First-principles data

When CuInO2 (P3m1) is calculated with PBE, the unit cell volume (Z = 1) is 57.67 Å³.
We ran r2SCAN+rVV10 on Cr3TeI7 (P3m1) and found that its unit cell volume is 356.2 Å³, its number of atoms in the cell is 11 and its volume per atom is 32.38 Å³.
We ran PBEsol on SrLa<sub>2</sub>S<sub>2</sub>F<sub>4</sub> (I4/mmm) and found that its unit cell volume is 316.0 Å³ and its number of formula units Z is 2.
We ran r2SCAN on Hf<sub>2</sub>N<sub>2</sub>S (Immm) and found that its unit cell volume (Z = 2) is 165.8 Å³.
We ran PBEsol on ZrScAu<sub>2</sub> (P4mm) and found that its unit cell volume (Z = 1) is 76.99 Å³.
We ran r2SCAN on KHoMo2O8 (Pbcn) and found that its unit cell volume is 738.2 Å³ and its number of formula units Z is 4.
We ran PET-OMat-S (machine-learned potential) on Ti<sub>4</sub>CuGa<sub>5</sub> (P4/m) and found that its unit cell volume is 154.3 Å³, its number of atoms in the cell is 10 and its volume per atom is 15.43 Å³.
When TlScZrS<sub>6</sub> (C2/m) is calculated with r2SCAN+rVV10, the unit cell volume is 790.6 Å³ and the number of atoms in the cell is 36.
When Tl<sub>3</sub>InP<sub>2</sub>Bi<sub>2</sub> (C2) is calculated with PET-OMAD-S (machine-learned potential), the unit cell volume (16 atoms) is 518.9 Å³.
We ran revPBE on SrSnS<sub>3</sub> (Amm2) and found that its unit cell volume is 262.3 Å³, its number of formula units Z is 2 and its volume per atom is 26.23 Å³.
When RuPt<sub>6</sub>Ni (P4/mmm) is calculated with LDA, the unit cell volume (Z = 1) is 112.0 Å³ and the volume per atom is 14.00 Å³.
When TaCoNiAl<sub>5</sub> (Pmm2) is calculated with MACE-MPA-0 (machine-learned potential), the unit cell volume is 111.5 Å³, the number of formula units Z is 1 and the volume per atom is 13.94 Å³.